Calculated properties

hexagonal Sc3Zn4Ge2 in P-62m by DFT-r2SCAN → quadrupole coupling size (Ge) 42.7 MHz, highest NQR line (Ge) 7.12 MHz
CaCo2PtSi2 in Imma by DFT-r2SCAN → quadrupole coupling size (Co) 39.0 MHz, highest NQR line (Co) 8.30 MHz, field gradient Vzz (Si) -2.95 ×10²¹ V/m², field gradient's asymmetry (Si) 0.91
Rb2LiCoH6 in P-3m1 by DFT-r2SCAN → quadrupole coupling size (Li) 0.330 MHz, highest NQR line (Li) 0.165 MHz, field gradient Vzz (Co) 0.64 ×10²¹ V/m², field gradient's asymmetry (Co) 0.00, quadrupole coupling size (Co) 6.53 MHz, highest NQR line (Co) 1.40 MHz
orthorhombic Y2ScIn in Imm2 by DFT-r2SCAN → quadrupole coupling size (In) 38.8 MHz, highest NQR line (In) 5.92 MHz
tetragonal ZnAl in P4/nmm by DFT-r2SCAN → quadrupole coupling size (Al) 1.48 MHz, highest NQR line (Al) 0.443 MHz
monoclinic KZn(O2)Cl3 in P21/c by r2SCAN+rVV10 → quadrupole coupling size (Zn) 19.1 MHz, highest NQR line (Zn) 5.25 MHz
tetragonal La2CuZn3Ge4 in P-4m2 by DFT-r2SCAN → quadrupole coupling size (Cu) 9.47 MHz, highest NQR line (Cu) 4.73 MHz
Cr3SBr4Cl3 in P3m1 by r2SCAN+U+rVV10 → quadrupole coupling size (S) 6.56 MHz, highest NQR line (S) 3.28 MHz, field gradient Vzz (Cl) -13.8 ×10²¹ V/m², field gradient's asymmetry (Cl) 0.50, quadrupole coupling size (Cl) 27.3 MHz, highest NQR line (Cl) 14.2 MHz
fergusonite gadolinium niobate by DFT-r2SCAN → quadrupole coupling size (Nb) 78.8 MHz, highest NQR line (Nb) 13.0 MHz
orthorhombic LaNiSi2 in Cmmm by DFT-r2SCAN → quadrupole coupling size (Ni) 8.12 MHz, highest NQR line (Ni) 4.07 MHz
La2CoNi3Si4 in P-4m2 by DFT-r2SCAN → quadrupole coupling size (Co) 37.7 MHz, highest NQR line (Co) 8.08 MHz
hexagonal LuNiZn4 in P-6m2 by DFT-r2SCAN → quadrupole coupling size (Ni) 4.98 MHz, highest NQR line (Ni) 2.49 MHz
C9H6CoN6O2 in C2/m by r2SCAN+rVV10 → quadrupole coupling size (O) 7.89 MHz, highest NQR line (O) 2.21 MHz
rhombohedral Sr2Zn15Ga2 in R-3m by DFT-r2SCAN → quadrupole coupling size (Ga) 25.1 MHz, highest NQR line (Ga) 12.6 MHz
Cs2PbMnBr6 in P-3m1 by r2SCAN+U+rVV10 → quadrupole coupling size (Br) 79.6 MHz, highest NQR line (Br) 40.2 MHz
orthorhombic Ba(ClO4)2 (barium perchlorate) in Fddd by DFT-r2SCAN → quadrupole coupling size (Cl) 2.28 MHz, highest NQR line (Cl) 1.16 MHz